HgBeF₄ [Ama2] / r2SCAN / bulk modulus 58 GPa
RhSbTe₄ [P2/m], Mössbauer hyperfine parameters of 121Sb / r2SCAN+rVV10 / isomer shift against InSb (Sb) -2.95 mm/s / quadrupole coupling (Sb) -3.06 mm/s / field gradient Vzz (Sb) 6.98 ×10²¹ V/m² / field gradient's asymmetry (Sb) 0.78
InGa₅As₄ [R3m] / r2SCAN+SOC (remark: The undoped crystal's own electrons and holes change the coefficient by 10 μV/K or more up to 10²⁰ per cm³ at 300 K, up to 10²⁰ at 600 K and up to 10²⁰ at 900 K, and the second set's often at heavier doping and lower temperature too. Those values, of which some even have their sign reversed, hang on the overlap, and on giving electrons and holes the same relaxation time. r2SCAN can close a real gap. HSE06 gives these bands no gap) / undoped conductivity over relaxation time (300 K) 170 ×10¹⁸ per Ω m s / undoped conductivity over relaxation time (600 K) 170 ×10¹⁸ per Ω m s / undoped conductivity over relaxation time (900 K) 170 ×10¹⁸ per Ω m s
Sc₅HfAl₃ [P6₃/mcm] / r2SCAN / electrons per atom (filled shells, Sc 3d) 1.8 / band centre from the Fermi level (filled shells, Sc 3d) -1.34 eV / electrons per atom (filled shells, Hf 5d) 3.1 / band centre from the Fermi level (filled shells, Hf 5d) -1.45 eV / electrons per atom (filled shells, Al 3p) 2.7 / band centre from the Fermi level (filled shells, Al 3p) -1.91 eV
D011 nickel trialuminide / r2SCAN, from the Fermi surface / mean plasma frequency 4.85 eV
Sc3Zn2In4 [C2/m] / r2SCAN / elastic constant (C44) 51.2 GPa / elastic constant (C55) 44.7 GPa / elastic constant (C66) 48.8 GPa / elastic constant (C15) -7.5 GPa / elastic constant (C25) -6.4 GPa / elastic constant (C35) -10.1 GPa
Y₂PtSn [P2₁/m] / r2SCAN / nearest neighbours (Pt–Sn) 2.91 Å / nearest neighbours (Y–Pt) 2.92 Å
In0.9375Ga0.0625As0.875P0.125/In0.4375Ga0.5625As0.75P0.25 on InP(001) / HSE06+SOC / electron barrier from the first layer into the second 0.249 eV / hole barrier from the first layer into the second 0.091 eV / calculated first layer's gap 0.468 eV / calculated second layer's gap 0.808 eV
PrPd2Si2 [I4/mmm] / r2SCAN (remark: not the ground state; doubtful: the cell isn't fully relaxed) / density of states within about 0.2 eV of the Fermi level 1.437 states/eV per atom / spin polarisation near the Fermi level 62.23 % / largest spin moment on one atom 2.008 μB
TiNbC₂ [R3m] / MS2 / density of states within about 0.2 eV of the Fermi level 0.477 states/eV per atom / mean Fermi velocity 3.224 10⁵ m/s
ZrCuAl₂ [R3̄m] / r2SCAN / reflectance (450 nm) 54 % / reflectance (550 nm) 54 % / reflectance (633 nm) 55 % / reflectance (650 nm) 56 %
LiScMgPt [F4̄3m] / r2SCAN / unscreened plasma energy of free electrons 3.83 eV / lowest plasmon 12.17 eV / sunlight absorbed by an opaque piece 48 % / daylight through a 10 nm film 26 % / mean interband ε2 from 800 to 2500 nm 24